First-principles data

With r²SCAN, we obtain for a (10-10) slab of alpha-uranic oxide [No. 164] a surface energy of 0.42 J m-2. With r²SCAN, we obtain for a (110) slab of BaSrAlRuO<sub>6</sub> [No. 216] a surface energy of 1.27 J m-2. With MACE-MPA-0 (machine-learned potential), we obtain for a (001) slab of La<sub>3</sub>GeS<sub>2</sub> [No. 71] (12.5 Å thick layer) a surface energy of 0.77 J m-2. Calculations on a (110) slab of Hf<sub>3</sub>CuC [No. 63] (6.3 Å thick layer) with HSE06 (remark: doubtful: it includes the strain energy of another functional's geometry) yield a surface energy of 2.39 J m-2. With r2SCAN+D3(BJ), we obtain for a (11-20) slab of Mg<sub>2</sub>YPd<sub>4</sub>Al [No. 166] (9.0 Å thick layer) (remark: doubtful: it includes the strain energy of another functional's geometry) a surface energy of 1.48 J m-2. With r²SCAN, we obtain for MoBiCaNaO6 (110) [Pna2_1, No. 33] a surface energy of 0.40 J m-2. With r²SCAN, we obtain for a (131) slab of Mn<sub>2</sub>RuAl<sub>3</sub> [No. 51] a surface energy of 1.83 J m-2. With r²SCAN, we obtain for the (010) surface of WSi3 [Cmcm] a surface energy of 0.95 J m-2.